Simulation summary

According to r2SCAN+rVV10, Ba3La2Ge2Se4 (space group R-3m) has a middle principal plasma frequency normalised by the highest of 0.98 and a polarization contrast in reflectance at 555 nm of 5 points.